Calculations on BaLaAlSiO$_6$ [F-43m] (temperature: 600) with r2SCAN meta-GGA yield a κ$_{ph}$ ∥ c (600 K, BTE, r2SCAN) of 4.12 W m-1 K-1.